[r²SCAN+rVV10] KRhNpSe3 (P21/m): sizes of spin moments (with spin-orbit coupling, Rh) = 0.37 μB, sizes of spin moments (with spin-orbit coupling, Np) = 3.22 μB
[r²SCAN] NpFe4Al8 (I4/mmm): sizes of spin moments (with spin-orbit coupling, Np) = 3.23 μB, sizes of spin moments (with spin-orbit coupling, Fe) = 2.11 μB, net spin moment (with spin-orbit coupling) = 3.45 μB per formula unit
[r²SCAN] La3AmZr4O14 (R-3m): sizes of spin moments (with spin-orbit coupling, Am) = 5.20 μB, net spin moment (with spin-orbit coupling) = 5.84 μB per formula unit
[r²SCAN] EuIrSiN (P4/nmm): sizes of spin moments (with spin-orbit coupling, Eu) = 6.43 μB
[r²SCAN+rVV10] CrSb2S4Br (C2/m): sizes of spin moments (with spin-orbit coupling, Cr) = 2.77 μB
[r²SCAN+rVV10] Rb2NpCl6 (Fm-3m): sizes of spin moments (with spin-orbit coupling, Np) = 2.71 μB, net spin moment (with spin-orbit coupling) = 2.87 μB per formula unit
[r²SCAN] Hf6NiRu5 (Immm): sizes of spin moments (with spin-orbit coupling, Ni) = 0.73 μB
[r²SCAN] GaAm3O6 (Cmc2_1): sizes of spin moments (with spin-orbit coupling, Am) = 5.20 μB, net spin moment (with spin-orbit coupling) = 17.54 μB per formula unit